DFT results

Crystal & Symmetry & Theory & Bandgap calculated using HSE06 with SOC [eV] & HSE06 spin splitting at the valence band maximum [meV] & Linear-in-k spin-splitting parameter of the valence band edge from HSE06 [eV Å] & Rashba contribution to the spin texture at the valence band edge (HSE06) [%] & Single-axis spin fraction at the valence band edge in HSE06 [%] & HSE06 overall share of valence-band-edge spins along a single axis [%] \\
\hline
Ba$_{8}$Bi$_{3}$C$_{6}$H$_{6}$Te$_{3}$I$_{4}$F$_{15}$ & P3 & HSE06 with spin-orbit coupling & 0.48 & 207 & 2.11 & 100 & 50 & 50 \\